compound, system, functional, remark, specific surface energy [J m-2]
pabstite (BaO9Si3Sn), (10-12) surface, r²SCAN, may be polar, 1.4